Calculated properties

formula & symmetry & system & functional & remark & result \\
\hline
Lu2O2Te & P-3m1 & - & PET-OMat-S (machine-learned potential) & - & lowest optical phonon at the zone centre (negative if imaginary) 97.63 cm⁻¹ \\
Mg3Pt & P63cm & - & r2SCAN & - & resistivity times mean free path along worst axis 14.9 ×10⁻¹⁶ Ω m² \\
BaHfCuAs3 & Cmcm & - & r2SCAN & - & field gradient Vzz (Ba) 11.2 ×10²¹ V/m²; field gradient's asymmetry (Ba) 0.25; quadrupole coupling size (Ba) 63.8 MHz; highest NQR line (Ba) 32.2 MHz; field gradient Vzz (Hf) -13.8 ×10²¹ V/m²; field gradient's asymmetry (Hf) 0.58 \\
AuMg4Rh & C2/m & - & r2SCAN & - & plasma frequency 5.63 eV; rms Fermi velocity 8.45 ×10⁵ m/s; resistivity times mean free path 13.6 ×10⁻¹⁶ Ω m²; lowest plasma frequency 5.11 eV; highest plasma frequency 6.35 eV; resistivity times mean free path along best axis 10.7 ×10⁻¹⁶ Ω m² \\
CuSb3Sn2 & R3m & (01-18) slab & r2SCAN+rVV10 & perhaps lowered by a distortion & surface energy 0.49 J/m2 \\
FLa3Mo4O16 & P-1 & substitutional Zr impurity at the La site, 2i Wyckoff site with reduced coordinates (0.22, 0.72, 0.38) & r2SCAN with HSE06 band edges & further charges may be stable & transition level above valence band (+1/0) 3.79 eV; transition level below conduction band (+1/0) 1.30 eV \\
CuGeLa3S7 & P63 & substitutional Sb impurity at the Ge site & HSE06 & - & transition level above valence band (+1/0) 1.75 eV; transition level below conduction band (+1/0) 0.96 eV; transition level above valence band (0/-1) 1.84 eV; transition level below conduction band (0/-1) 0.87 eV \\
HfAu5 & C2/m & (010) surface, 7.9 Å film & PBEsol & - & work function 4.72 eV \\
AgCl6NaSr2 & R3 & - & r2SCAN+rVV10 shifted to the HSE06 gap & - & onset of direct absorption at 1 per μm 6.09 eV; theoretical onset above band gap 1.02 eV; onset of direct absorption at 10 per μm 6.82 eV; direct absorption at 589 nm 0.00 per μm; efficiency of an ideal solar cell 0.5 μm thick by direct absorption 0.0 % \\
Hg3S2Se & Cmc21 & - & PBEsol & - & theoretical band gap 0.00 eV \\
Ti6Ir5Pd & C2/m & - & r2SCAN & - & shear modulus 87.2 GPa; Young's modulus 232 GPa; Poisson ratio 0.33; density 12.6 g/cm³; hydrostatic bulk modulus 228 GPa; universal anisotropy index 0.26 \\
AgPdO2 & C2/m & - & r2SCAN shifted to the HSE06 gap & - & refractive index at long wavelengths 2.93; electronic permittivity 8.61; refractive index at 589 nm 3.54; birefringence at long wavelengths 0.141; birefringence at 589 nm 0.150; onset of direct absorption at 1 per μm 2.13 eV \\
CdCl5Ni & C2/c & - & r2SCAN+U & - & energy above hull 153 meV/atom; density 3.48 g/cm³ \\
AgBO4Zn2 & I-42m & evaluated at temperature T = 300 K & r2SCAN & - & cubic forces at classical thermal displacements percent of harmonic 17; four phonon percent of heat carrying phonons scattering 13; tunnelling percent of conductivity 3 \\
MnNa2O4Si & Pc & - & r2SCAN+U & - & electron density of states mass 0.46 m_e; effective density of conduction states at 300 K 7.8e+18 per cm³; distance to the next conduction band of its spin 2.11 eV; hole mass 22 m_e; hole density of states mass 18 m_e; effective density of valence states at 300 K 2e+21 per cm³ \\
PbPaUS6 & P-31c & - & r2SCAN+rVV10 shifted to the HSE06 gap & - & refractive index at 589 nm (across c) 3.31; refractive index at 589 nm (along c) 3.34 \\